| crystal | symmetry | case | functional | remark | result |
|---|---|---|---|---|---|
| Ir₂DyB₂ | Fddd | - | r2SCAN | - | DOS at the Fermi level (SOC included) 0.40 per eV per atom |
| HgNaCsTe₂ | I4̄m2 | - | r2SCAN + spin-orbit coupling | - | SOC-induced split-off energy of the valence band 0.75 eV; magnitude of the valence-band spin splitting 1 meV; k-linear spin-splitting coefficient of the valence band 0.09 eV Å; magnitude of the conduction-band spin splitting 4 meV; conduction-band spin-splitting constant α 0.31 eV Å |
| Zn₃AuCu₄ | Pmma | - | r2SCAN | - | ρλ along the worst axis 10.4 ×10⁻¹⁶ Ω m² |
| Sn₂Cu₂Ca | C2/m | - | SevenNet-0 (machine-learned potential) | - | frequency of the lowest Γ-point optical mode (negative values denote imaginary frequencies) 76.02 cm-1 |
| VIn₂O₅ | Pna2₁ | - | r2SCAN+U | - | mass-specific isochoric heat capacity at 298 K 0.429 J/g·K |
| (100) Sn₂CaRb₂Se₄ surface | C2/m | 7.7 Å thick layer | HSE06 | - | valence band maximum below the vacuum level 4.90 eV |
| TlCr5Se8 | C2/m | - | MS2 | - | spin moment per Cr atom 2.70 Bohr magnetons |
| K2SCl6 | Fm-3m | - | AK13 | - | calculated direct gap Eg,dir 2.655 eV |
| Tl₃Na₂KF₆ | C2/m | - | r2SCAN | - | potassium 3p occupation number per atom 6.0; barycentre of the filled part of the K 3p band referenced to the valence band edge Ev -11.19 eV; thallium 6s occupation number per atom 1.7; barycentre of the filled part of the Tl 6s band referenced to the valence band edge Ev -2.77 eV; thallium 6p occupation number per atom 0.6; barycentre of the filled part of the Tl 6p band referenced to the valence band edge Ev -3.02 eV |
| AgPdSr₂ | - | (110) film, ~13 Å thick, outermost Ag replaced by Cu | PBEsol | doubtful | electronic DOS in a window of about ±0.2 eV centered on the Fermi energy 0.529 states/eV per atom |
| Ti₈BaO₁₆ | I4̄ | - | r2SCAN+U | - | bulk modulus 140 GPa |
| 2H-tungsten(IV) selenide | - | H interstitial (Hᵢ) | HSE06 | - | PL band width W(300 K) for hole capture by the 0 state 0.37 eV |
| Na3LiWO5 | P-1 | - | r2SCAN shifted to the HSE06 gap | - | refractive index n (λ → ∞) 1.87; ion-clamped dielectric constant 3.49; real refractive index (589 nm) 1.91; static electronic birefringence 0.084; birefringence at a wavelength of 589 nm 0.098; Vd 28 |
| Cu3Al | Pnma | - | r2SCAN | - | CIE 1976 lightness 87; CIELAB a* 3; CIELAB yellow-blue coordinate b* 27; C* (CIELAB color) 27 |
| Sn₂InSe₄ | I4̄2d | 300 K | r2SCAN+rVV10 | - | frequency at 50% cumulative lattice thermal conductivity for 100 nm grains 28 cm-1; frequency at 90% cumulative lattice thermal conductivity for 100 nm grains 89 cm-1 |
| Sr3Ge2O7 | I4/mmm | - | derived from AMSET without the carriers' screening of phonons (r2SCAN's bands fitted to HSE06's, with spin-orbit coupling), and from the phonons' Boltzmann equation (r2SCAN+rVV10) | - | peak p-type ZT at 600 K with the lattice thermal conductivity scaled from 300 K 0.051 |
| BaMg4Si3 | P4/mmm | - | r2SCAN | metallic, and in good metals electrons carry most of the heat | Pugh ratio (K/G) 1.16; speed of sound (longitudinal) 6.42 km/s; shear-wave speed cs 4.07 km/s; Debye sound velocity vD 4.47 km/s; θ_Debye 469 K; minimal lattice thermal conductivity (k_min) 1.0 W/(m K) |
| NiFe₃As₄ | Pm | - | r2SCAN | - | enthalpy of formation -0.13 eV per atom |
| zinc-blende CdTe | F-43m | interstitial Cd, in the growth that favours it most | r2SCAN+rVV10 with HSE06 band edges | further charges may be stable | formation energy at the VBM for charge state +2 -0.53 eV; formation energy at the VBM for charge state +1 0.66 eV; formation energy at the VBM for charge state 0 1.96 eV |
| TaW3Mo4 | Pmm2 | - | PET-OMAD-S (machine-learned potential) | - | volume 16.0 Å3/atom |
| Ru2ZrSi | Fm-3m | - | r2SCAN | - | phonon cut-off frequency ν_max 374 cm-1; highest LO phonon frequency at Γ 313 cm-1; phonon band center 213 cm-1; Debye characteristic temperature from the first moment of the phonon spectrum 408 K; maximum phonon gap 0 cm-1; zero-point energy (ZPE) 39.6 meV/atom |
| BiSc₃AsO | P2₁/m | - | r2SCAN | - | abs(CQ) for As 16.3 MHz; highest zero-field quadrupole resonance frequency of the As nuclei 9.12 MHz; electric field gradient (EFG) Vzz at oxygen nuclei 0.80 ×10²¹ V/m²; oxygen electric field gradient (EFG) asymmetry parameter 0.67; abs(CQ) for O 0.495 MHz; highest zero-field quadrupole resonance frequency of the O nuclei 0.138 MHz |
| orthorhombic CaZrO3 | Pnma | - | r2SCAN | - | dimensionless Fröhlich hole–LO-phonon coupling strength 3.7; dimensionless Fröhlich coupling strength for conduction electrons 2.8 |
| ordered Al₀.₅Ga₀.₅Te | Cm | - | HSE06+D3 | - | volume 31.3 Å3/atom |